Calculated properties

| Crystal | Space group | Functional | Result |
|---|---|---|---|
| Ca13Pt2 | P-1 | r2SCAN | states at Fermi level with spin-orbit coupling 0.87 per eV per atom; cohesive energy with spin-orbit coupling 2.81 eV/atom |
| NbNiAuAl | P4mm | r2SCAN | states at Fermi level with spin-orbit coupling 0.77 per eV per atom |
| InGaTe | #156 | r²SCAN+rVV10 | states at Fermi level with spin-orbit coupling 0.29 per eV per atom |
| ThReBr | P-3m1 | r²SCAN+rVV10 | states at Fermi level with spin-orbit coupling 0.49 per eV per atom |